crystal; space group; method; remark; total spin moment per formula unit [μB]
MnGe₄Se₅; Immm; HSE06 hybrid DFT; another spin order may be lower; 5.0
CaLa₂S₄; I-42d; r2SCAN meta-GGA; -; 0.00
RbPd₂Tl₂; I4/mmm; r2SCAN meta-GGA; -; 0.00
Sc₆As₂S; P-62m; r²SCAN+rVV10; the magnetic order is undecided; 1.48
Co₃Al; Fm-3m; r²SCAN+rVV10; -; 4.85
Cs₆BSb₃; P2₁/m; r²SCAN+rVV10; -; 0.00
Ba₂V₃O₈(OH); P2₁/m; r²SCAN+U; -; 0.00
FeBiO3; Pm-3m; DFT-LDA; not the ground state; 0.00
TlSr₈Al₁₁O₂₄Se₂; P-4; HSE06 hybrid DFT; -; 0.00
GdLu₃O₆; Ia-3; r2SCAN meta-GGA; the magnetic order is undecided; 7.0
Li₄Pd; I4/m; r2SCAN meta-GGA; -; 0.00
SrVO3; P4/mbm; r²SCAN+U; -; 0.00
half-Heusler ErAuSn; -; DFT (PBEsol); other calculations of this phase find no net moment; 2.68
Sc6NpO12; R-3; r²SCAN+U; -; 1.00
PuPb₃; Pm-3m; r2SCAN meta-GGA; -; 0.00
LaNbO₃; P-1; r2SCAN meta-GGA; -; 0.00